First-principles data

orthorhombic As1 Er1 Te1 (Pnma, #62) was studied in r2SCAN, where its vibrational entropy (50 K) equals 15.3 J/(mol K), its vibrational entropy (100 K) equals 46.8 J/(mol K), its vibrational entropy (200 K) equals 91.8 J/(mol K), its vibrational entropy (298 K) equals 120.3 J/(mol K), its vibrational entropy (600 K) equals 171.6 J/(mol K) and its vibrational entropy (1000 K) equals 209.7 J/(mol K).